Simulation summary

r2SCAN predicts that tetragonal Au6AlBi in P4/mmm has an E above hull of 47 meV atom⁻¹, a cohesive energy of 3.39 eV atom⁻¹, a total density of states (TDOS) at EF of 0.34 per eV per atom, a bare Sommerfeld coefficient of 6.32 mJ/(mol K²), a crystal density of 14.61 g/cc and an energy of formation including the spin-orbit interaction of -0.085 eV atom⁻¹.
r2SCAN gives cubic Y4CoAg in F-43m an E above hull of 21 meV atom⁻¹, a cohesive energy of 4.14 eV atom⁻¹, a total density of states (TDOS) at EF of 1.04 per eV per atom, a bare Sommerfeld coefficient of 14.70 mJ/(mol K²) and a crystal density of 5.86 g/cc.
r2SCAN predicts that orthorhombic YMnS3 in Pnma has an E above hull of 15 meV atom⁻¹, a cohesive energy of 4.89 eV atom⁻¹, a total density of states (TDOS) at EF of 0.11 per eV per atom, a bare Sommerfeld coefficient of 1.30 mJ/(mol K²) and a crystal density of 4.07 g/cc.
r2SCAN predicts that tetragonal Ni4Rh in I4/m has an E above hull of 0.0 meV atom⁻¹, a cohesive energy of 4.81 eV atom⁻¹, a total density of states (TDOS) at EF of 1.13 per eV per atom, a bare Sommerfeld coefficient of 13.30 mJ/(mol K²) and a crystal density of 9.92 g/cc.